Calculated properties

## PPt$_6$Y$_2$ (R-3m, rhombohedral)
DFT (r2SCAN) results
absorptive part of the interband relative permittivity at 0.5 eV: 56
absorptive part of the interband relative permittivity at 0.75 eV: 47
absorptive part of the interband relative permittivity at 1 eV: 41
absorptive part of the interband relative permittivity at 1.25 eV: 31
absorptive part of the interband relative permittivity at 1.5 eV: 27
absorptive part of the interband relative permittivity at 2 eV: 23

## Co7Ni8Ga (I4/mmm), (111) surface
DFT (r2SCAN) results
WF: 5.0 eV

## KCmTe$_2$ (R-3m, rhombohedral)
r²SCAN+rVV10 results
theoretical E$_g$^SOC: 1.41 eV

## beta-gallium oxide (C2/m, monoclinic), $\mathrm{Mg_{Ga}}$–$\mathrm{Ca_{Ga}}$ pair
DFT (r2SCAN) results
remark: the host may rearrange around Ca_Ga–Mg_Ga(+1)
transition level ε(+/0) measured from the VBM: -0.08 eV

## 1L-Cu$_2$WS$_4$/1L-HfSe$_3$
r²SCAN+rVV10 with HSE06 band edges results
barrier height for electrons going from HfSe$_3$ to Cu$_2$WS$_4$: 0.761 eV

## F-43m ZnTe(110) on P63/mmc Al5C3N(0001)
r²SCAN+rVV10 results
ideal work of separation: 0.26 J m-2
minimum atom–atom distance between film and substrate: 2.16 angstrom
potential step due to the interface dipole: 0.66 eV

## TaMo7 (P4/mmm)
DFT (r2SCAN) results
cell volume per atom: 16 Å³ per atom

## Hf3Al4B2 (R32)
LAK results
remark: doubtful: the cell and its end members may not have kept one structure
ΔH$_{mix}$ relative to HfB$_2$ (P6/mmm) and HfAl$_2$ (P6/mmm): 352.0 meV per atom

## ZrTaVO6 (P42nm)
r²SCAN+U results
magnitude of the V spin magnetic moment with spin-orbit coupling: 1.55 Bohr magnetons

## Cr$_4$W (I4/m, tetragonal)
DFT (r2SCAN) results
electronic density of states N(E$_F$) with SO coupling: 0.20 per eV per atom
cohesive energy including spin-orbit coupling: 4.18 eV per atom

## La8RuRh2Pt (P2/m)
DFT (r2SCAN) results
density: 6.70 g/cc

## CuGaMn$_2$ (Fm-3m, cubic)
DFT (r2SCAN) results
energy gain of noncollinear order over the lowest collinear state: 71.2 meV per magnetic atom
frozen-geometry noncollinear (NCL) energy gain: 65.8 meV per magnetic atom
noncoplanar stabilization energy relative to the most stable coplanar or collinear spin configuration: 0.0 meV per magnetic atom
energy gain of the lowest magnetic state found (collinear or noncollinear) over the trial's own order: 71.2 meV per magnetic atom
∠(S$_i$, S$_j$) for the closest spins that are neither parallel nor antiparallel: 99 degrees
net magnetization per magnetic atom after relaxation of the spin directions: 2.41 Bohr magnetons

## orthorhombic lanthanum ferrite(120) slab
DFT (r2SCAN) results
surface energy σ: 1.2 J m-2

## VOBr (Pmmn)
hybrid DFT (HSE06) results
magnitude of the largest V magnetic moment within atomic spheres: 1.53 Bohr magnetons

## WMo2STe3Se2 (Cm)
r²SCAN+rVV10+SOC results
directionally averaged hole effective mass (harmonic mean): 1.171 m0

## Na$_2$NpSc$_2$Se$_6$ (C2/m, monoclinic)
r²SCAN+rVV10 results
number of electrons in occupied 3d states per Sc atom: 1.6
number of electrons in occupied 6d states per Np atom: 2.4
number of electrons in occupied 5f states per Np atom: 4.0
Np 5f-band center vs. VBM (occupied states): -0.48 eV
number of electrons in occupied 4p states per Se atom: 4.7
Se 4p-band center vs. VBM (occupied states): -1.75 eV